[DFT (PBE)] RbPbI3 in Pnma: total magnetic moment = 0.00 μB/formula unit
[DFT (r2SCAN)] orthorhombic MnNiSi: total magnetic moment = 3.1 μB/formula unit
[DFT (PBEsol)] Mg4CrSTe4 in No. 82 (remark: another spin order may be lower): total magnetic moment = 4.0 μB/formula unit
[r²SCAN+rVV10] Ca3Sb2As4 in No. 12: total magnetic moment = 0.00 μB/formula unit